First-principles data

Sr$_2$MgAu$_2$ in C2/m
functional: r²SCAN
daylight through a 10 nm film: 42 %
width of hyperbolic range: 0.00 eV
mean interband ε2 from 800 to 2500 nm: 36

Mg$_2$As in I4/mmm
functional: r²SCAN
daylight through a 10 nm film: 19 %
width of hyperbolic range: 0.07 eV
mean interband ε2 from 800 to 2500 nm: 1.2

K$_6$InO$_4$ in P6$_3$mc
functional: r²SCAN
daylight through a 10 nm film: 95 %
width of hyperbolic range: 0.42 eV
mean interband ε2 from 800 to 2500 nm: 5.6

CsSn4O8 in I4/m
functional: r²SCAN
daylight through a 10 nm film: 98 %
width of hyperbolic range: 0.11 eV
mean interband ε2 from 800 to 2500 nm: 2.7

BiSc$_2$MoO$_8$ in Cmmm
functional: r²SCAN
daylight through a 10 nm film: 77 %
width of hyperbolic range: 1.08 eV
mean interband ε2 from 800 to 2500 nm: 0.01

hexagonal close-packed europium
functional: r²SCAN
daylight through a 10 nm film: 36 %
width of hyperbolic range: 0.00 eV
mean interband ε2 from 800 to 2500 nm: 22

monoclinic Y<sub>2</sub>CaSrSe<sub>4</sub> in P2/m
functional: r²SCAN+rVV10
daylight through a 10 nm film: 88 %
width of hyperbolic range: 0.00 eV
mean interband ε2 from 800 to 2500 nm: 3.1

Yb$_5$Ag$_3$ in I4/mcm
functional: r²SCAN
daylight through a 10 nm film: 34 %
width of hyperbolic range: 0.00 eV
mean interband ε2 from 800 to 2500 nm: 46

SrNb$_5$O$_8$ in P4/m
functional: r²SCAN
daylight through a 10 nm film: 36 %
width of hyperbolic range: 0.00 eV
mean interband ε2 from 800 to 2500 nm: 5.1

Cs$_2$NaSnSb$_2$ in Ibam
functional: r²SCAN+rVV10
daylight through a 10 nm film: 48 %
width of hyperbolic range: 0.43 eV
mean interband ε2 from 800 to 2500 nm: 2.6

LaY$_2$Se$_3$ in P-3m1
functional: r²SCAN+rVV10
daylight through a 10 nm film: 74 %
width of hyperbolic range: 0.00 eV
mean interband ε2 from 800 to 2500 nm: 4.5

ordered Ba$_{0.5}$Ca$_{0.5}$ in Pmma
functional: r²SCAN
daylight through a 10 nm film: 43 %
width of hyperbolic range: 0.00 eV
mean interband ε2 from 800 to 2500 nm: 22

Ba2Sr in I4/mmm
functional: r²SCAN
daylight through a 10 nm film: 56 %
width of hyperbolic range: 0.00 eV
mean interband ε2 from 800 to 2500 nm: 21

Cs$_2$Na(CO$_3$)$_2$ in R-3m
functional: r²SCAN
daylight through a 10 nm film: 98 %
width of hyperbolic range: 0.00 eV
mean interband ε2 from 800 to 2500 nm: 0.75

Y3AsSe2 in Immm
functional: r²SCAN
daylight through a 10 nm film: 83 %
width of hyperbolic range: 0.00 eV
mean interband ε2 from 800 to 2500 nm: 5.2

C$_{20}$H$_{20}$F$_6$O$_4$PS$_8$ in P-1
functional: r²SCAN+rVV10
daylight through a 10 nm film: 95 %
width of hyperbolic range: 0.41 eV
mean interband ε2 from 800 to 2500 nm: 0.81